First-principles data

Calculations on La3Sn [Pm-3m] with r2SCAN yield a conventional cell volume of 128.5 Å³ and a number of atoms in the cell of 4.
Calculations on pre-perovskite TiPbO₃ [I4/m, No. 87] with PBE yield a conventional cell volume of 610.8 Å³ and a number of atoms in the cell of 40.
Calculations on FeMn₅ [P-62m, No. 189] with HISS yield a conventional cell volume of 58.71 Å³ and a number of atoms in the cell of 6.
With SevenNet-l3i5 (machine-learned potential), we obtain for Y₂OSeF₂ [R-3m, No. 166] a conventional cell volume (hexagonal axes) of 575.4 Å³ and a number of formula units Z of 6.
With r2SCAN, we obtain for Y₂SeO₆ [I-42m, No. 121] a conventional cell volume (Z = 2) of 243.0 Å³.
Calculations on CoSi [C2/m, No. 12] with PBEsol yield a conventional cell volume (8 atoms) of 84.81 Å³.
Calculations on Ba₅B₃O₉F [Pnma, No. 62] with BEEF-vdW yield a conventional cell volume (72 atoms) of 1218 Å³.
With r2SCAN, we obtain for SrBa₂Br₆ [P-62m, No. 189] a conventional cell volume (9 atoms) of 294.0 Å³.
Calculations on LiO [P-6m2, No. 187] with SCAN yield a conventional cell volume (4 atoms) of 32.21 Å³.
With r2SCAN, we obtain for cubic diamond (C) a conventional cell volume of 45.12 Å³ and a number of atoms in the cell of 8.
With r2SCAN, we obtain for HfMgO₃ [R3c, No. 161] a conventional cell volume (hexagonal axes) of 340.7 Å³, a number of formula units Z of 6 and a volume per atom of 11.36 Å³.
With r2SCAN, we obtain for PaLa₂NaN₄ [Fmm2, No. 42] a conventional cell volume of 544.6 Å³ and a number of atoms in the cell of 32.
Calculations on HgZnSSe [R3m, No. 160] with PBEsol yield a conventional cell volume (hexagonal axes, 12 atoms) of 286.5 Å³ and a volume per atom of 23.87 Å³.
With r2SCAN, we obtain for LaAl4Sb5 [P3m1] a conventional cell volume of 309.9 Å³, a number of atoms in the cell of 10 and a volume per atom of 30.99 Å³.
With vdW-DF3-opt2, we obtain for half-Heusler BiCoZr a conventional cell volume (12 atoms) of 234.6 Å³.
With r²SCAN+SOC, we obtain for PdInCu [P2₁/m, No. 11] a conventional cell volume (6 atoms) of 93.41 Å³.
Calculations on HfNiBi₂O₆ [P2₁/c, No. 14] with r²SCAN+U yield a conventional cell volume of 256.2 Å³ and a number of formula units Z of 2.
Calculations on Bi₂ScLi₃ [I-42d, No. 122] with r2SCAN yield a conventional cell volume of 619.0 Å³ and a number of formula units Z of 4.
With r2SCAN, we obtain for NiGaSb [F-43m] a conventional cell volume (Z = 4) of 211.7 Å³.
Calculations on RuNi₃Ir₁₂ [Immm, No. 71] with r2SCAN yield a conventional cell volume (32 atoms) of 436.2 Å³ and a volume per atom of 13.63 Å³.
With r2SCAN, we obtain for MgGa2O4 [Cm] a conventional cell volume of 1139 Å³ and a number of formula units Z of 16.
With r²SCAN+rVV10, we obtain for C5H11NO5S [P-1] a conventional cell volume of 386.4 Å³ and a number of atoms in the cell of 46.
Calculations on ordered Mg₀.₂₅Cd₀.₇₅S [P-43m, No. 215] with PET-MAD-S 1.6 (machine-learned potential) yield a conventional cell volume of 197.2 Å³ and a number of atoms in the cell of 8.
With SevenNet-0 (machine-learned potential), we obtain for Sn₂Na [I4/mmm, No. 139] a conventional cell volume of 167.5 Å³, a number of atoms in the cell of 6 and a volume per atom of 27.91 Å³.